Computed values

We ran SevenNet-0 (machine-learned potential) on trigonal bismuth oxide (No. 164) and found that its cell volume V is 78.43 Å³, its number of formula units Z is 1 and its volume per atom is 15.69 Å³. We ran r²SCAN on monoclinic AlTa2O6 (No. 14) and found that its cell volume V is 386.3 Å³, its number of formula units Z is 4 and its volume per atom is 10.73 Å³.